{"compound": "cubic La₂Rh₃Bi₂", "space_group": "No. 199", "method": "DFT (r2SCAN)", "permittivity at 633 nm (ε1)": 2.4, "permittivity at 633 nm (ε2)": 15}
{"compound": "GaAl2(PO4)3", "space_group": "C2", "system": "electrons", "method": "r2SCAN with spin–orbit coupling", "Seebeck coefficient at 900 K (doping 1e+18 per cm³) [μV/K]": -570, "Seebeck coefficient at 900 K (doping 1e+19 per cm³) [μV/K]": -373, "Seebeck coefficient at 900 K (doping 1e+20 per cm³) [μV/K]": -184}